First-principles data

Y2Cu6B [Fm-3m]; SevenNet-l3i5 (machine-learned potential); unit-cell volume (36 atoms): 540.3 Å³
B2 CoGa [Pm-3m]; N12-SX; cell volume (2 atoms): 22.97 Å³
Ba<sub>2</sub>CaO<sub>6</sub>W [C2/m]; optB88-vdW; volume of the unit cell (20 atoms): 301.9 Å³
Ti3W4C7 [P63/mmc]; r2SCAN; unit-cell volume (Z = 2): 286.2 Å³
TaNb2Mo2W6 [Cm]; PBEsol; conventional cell volume: 353.0 Å³; number of atoms in the cell: 22
PtS2 [R-3m]; LDA (remark: doubtful: it relaxed to a cell whose proportions differ from the given one's by over 8%); unit-cell volume (hexagonal axes, Z = 6): 315.0 Å³; volume per atom: 17.50 Å³
OZn [I4cm]; Tersoff (force field) (remark: doubtful: it relaxed to a cell whose proportions differ from the given one's by over 8%); volume of the unit cell (16 atoms): 229.5 Å³
AgBr<sub>6</sub>IrRb<sub>2</sub> [P-3m1]; r2SCAN+rVV10; volume of the unit cell (Z = 1): 311.2 Å³
GaKSe<sub>2</sub> [I-4m2]; r2SCAN+rVV10; cell volume V (Z = 2): 205.8 Å³
AgGa<sub>2</sub>Pt<sub>3</sub> [P4/mmm]; PET-MAD-S 1.6 (machine-learned potential); unit cell volume (Z = 1): 91.36 Å³
PdZnAl4 [R-3m]; PET-MAD-S 1.6 (machine-learned potential); unit cell volume (hexagonal axes, 18 atoms): 311.2 Å³
CO<sub>2</sub> [Ima2]; PET-OMAD-S (machine-learned potential); unit cell volume: 221.7 Å³; number of formula units Z: 8; volume per atom: 9.237 Å³
CuIr<sub>2</sub> [P2/m]; MACE-MPA-0 (machine-learned potential); volume of the unit cell: 82.31 Å³; number of atoms in the cell: 6
Y8S11 [Cmcm]; r2SCAN; unit cell volume: 1741 Å³; number of atoms in the cell: 76; volume per atom: 22.91 Å³
Sc2HfCu [P4/mmm]; PBEsol; cell volume: 77.27 Å³; number of atoms in the cell: 4; volume per atom: 19.32 Å³
Br<sub>2</sub>Cl<sub>2</sub>Os [P-31m]; r2SCAN; unit cell volume: 436.8 Å³; number of atoms in the cell: 15
InTa<sub>3</sub> [P4/mmm]; HSE06; unit-cell volume (Z = 1): 74.77 Å³
Pb7Ge4Si [P3m1]; r2SCAN+SOC; unit-cell volume (12 atoms): 396.1 Å³
ZrTiO4 [P2/c]; r2SCAN; volume of the unit cell: 127.2 Å³; number of atoms in the cell: 12
HP3-S<sub>2</sub>Si; vdW-DF-cx; unit-cell volume: 256.8 Å³; number of atoms in the cell: 12
Ti4Ag3Au3 [Cmmm]; r2SCAN; unit-cell volume: 341.4 Å³; number of formula units Z: 2
Ba<sub>2</sub>F<sub>10</sub>Mg<sub>3</sub> [C2/m]; r2SCAN; unit cell volume: 791.4 Å³; number of atoms in the cell: 60
Rb<sub>2</sub>Se<sub>2</sub>Te [Cmc2<sub>1</sub>]; PET-OMat-S (machine-learned potential); cell volume (20 atoms): 744.3 Å³
HfTe<sub>2</sub> [P6<sub>3</sub>mc]; vdW-DF3-opt1; cell volume V: 179.2 Å³; number of formula units Z: 2
Ca4NdO(BO3)3 [Cm]; r2SCAN; unit cell volume: 458.6 Å³; number of atoms in the cell: 36
RuV<sub>2</sub> [P-3m1]; r2SCAN; cell volume V: 39.71 Å³; number of formula units Z: 1
O<sub>3</sub>SeZn [Pbca]; PBEsol; volume of the unit cell: 537.8 Å³; number of atoms in the cell: 40
CoMgNiO<sub>4</sub> [Imma]; r2SCAN+U; cell volume V (Z = 4): 280.3 Å³
AgIn<sub>2</sub>MnSSe<sub>3</sub> [Cm]; MACE-MPA-0 (machine-learned potential); unit cell volume: 445.9 Å³; number of formula units Z: 2
Ag<sub>2</sub>Na [Fd-3m]; PBE; cell volume: 523.5 Å³; number of atoms in the cell: 24
BaLa2Se3 [P-3m1]; PET-OMat-S (machine-learned potential); cell volume V: 185.6 Å³; number of atoms in the cell: 6
RhV [P4/mmm]; CHGNet 0.3.0 (machine-learned potential) (remark: doubtful: it relaxed to a cell whose proportions differ from the given one's by over 8%); cell volume (2 atoms): 27.60 Å³; volume per atom: 13.80 Å³